First-principles data

Q: What does r2SCAN give for AlCoMo (space group F-43m)?
A: The unit cell volume (12 atoms) is 175.8 Å³.

Task: estimate the r²SCAN+D3(BJ)-ATM result for CO₂-III.
Answer: unit cell volume 168.4 Å³ and number of atoms in the cell 12